La3Pt4Ge6 (P21/m) by r2SCAN => resistivity times mean free path along worst axis 48.8 ×10⁻¹⁶ Ω m²
Y2MnFe (R3m) by r2SCAN+rVV10 => resistivity times mean free path along worst axis 66.5 ×10⁻¹⁶ Ω m², spin polarisation of current 13 %
Fe4Ni15Zn (P4/mmm) by r2SCAN => resistivity times mean free path along worst axis 11.9 ×10⁻¹⁶ Ω m², spin polarisation of current 73 %
ZrPdZn (Immm) by r2SCAN => resistivity times mean free path along worst axis 15.7 ×10⁻¹⁶ Ω m²
SrAg3Au2 (P6/mmm) by r2SCAN => resistivity times mean free path along worst axis 15.9 ×10⁻¹⁶ Ω m²
Ca2Ni2Ga (C2/c) by r2SCAN => resistivity times mean free path along worst axis 52.5 ×10⁻¹⁶ Ω m²
BaAgAu2Zn2 (P-3m1) by r2SCAN => resistivity times mean free path along worst axis 52.6 ×10⁻¹⁶ Ω m²
Ca2Ir2In3Ga (Cm) by r2SCAN => resistivity times mean free path along worst axis 33.4 ×10⁻¹⁶ Ω m²
Ba2Y3Sn4 (P21/c) by r2SCAN => resistivity times mean free path along worst axis 311 ×10⁻¹⁶ Ω m², spin polarisation of current 42 %
SrAg2GaAl (Imm2) by r2SCAN => resistivity times mean free path along worst axis 18.4 ×10⁻¹⁶ Ω m²
La6GeSe3S2 (C2/m) by r2SCAN+rVV10 => resistivity times mean free path along worst axis 29.6 ×10⁻¹⁶ Ω m²
NaAuGeTe3 (P21/m) by r2SCAN+rVV10 => resistivity times mean free path along worst axis 456 ×10⁻¹⁶ Ω m²
TiSnSb (Fddd) by r2SCAN => resistivity times mean free path along worst axis 27.8 ×10⁻¹⁶ Ω m²
Ca4MgNb3N8 (R-3m) by r2SCAN => resistivity times mean free path along worst axis 30.6 ×10⁻¹⁶ Ω m²
Fr2NaAu2 (C2/c) by r2SCAN => resistivity times mean free path along worst axis 72.1 ×10⁻¹⁶ Ω m²
La2CuGe3 (Fmmm) by r2SCAN => resistivity times mean free path along worst axis 37.1 ×10⁻¹⁶ Ω m²
Ag4AsSe3 (Cc) by r2SCAN => resistivity times mean free path along worst axis 206 ×10⁻¹⁶ Ω m²
Mg5Al2 (C2/m) by r2SCAN => resistivity times mean free path along worst axis 12.1 ×10⁻¹⁶ Ω m²
ScAgAl (P-62m) by r2SCAN => resistivity times mean free path along worst axis 113 ×10⁻¹⁶ Ω m²
LaAgIn2 (Cmcm) by r2SCAN => resistivity times mean free path along worst axis 40.9 ×10⁻¹⁶ Ω m²
BaNi2Ge (Pmmn) by r2SCAN => resistivity times mean free path along worst axis 92.3 ×10⁻¹⁶ Ω m²
ZrAu3 (Pmmn) by r2SCAN => resistivity times mean free path along worst axis 20.2 ×10⁻¹⁶ Ω m²
Ag2Zn4Al (R-3m) by r2SCAN => resistivity times mean free path along worst axis 11.3 ×10⁻¹⁶ Ω m²
Sc2MgAu4Sn (R-3m) by r2SCAN => resistivity times mean free path along worst axis 16.1 ×10⁻¹⁶ Ω m²
Ti4CoNiP2 (Pm) by r2SCAN => resistivity times mean free path along worst axis 27.8 ×10⁻¹⁶ Ω m²
SrAg2In2 (I4/mmm) by r2SCAN => resistivity times mean free path along worst axis 16.1 ×10⁻¹⁶ Ω m²
Sc2ZnGa5 (Pbam) by r2SCAN => resistivity times mean free path along worst axis 15.6 ×10⁻¹⁶ Ω m²
Y3Fe7Ga2 (R-3m) by r2SCAN => resistivity times mean free path along worst axis 20.1 ×10⁻¹⁶ Ω m², spin polarisation of current 61 %
HoNi5Si3 (Pnma) by r2SCAN => resistivity times mean free path along worst axis 37.5 ×10⁻¹⁶ Ω m²
Ti5Pt4Au (P4/mmm) by r2SCAN => resistivity times mean free path along worst axis 14.6 ×10⁻¹⁶ Ω m²
NiPd3P2 (Ibam) by r2SCAN => resistivity times mean free path along worst axis 16.9 ×10⁻¹⁶ Ω m²
MnCu5 (Cmmm) by r2SCAN => resistivity times mean free path along worst axis 9.73 ×10⁻¹⁶ Ω m², spin polarisation of current 43 %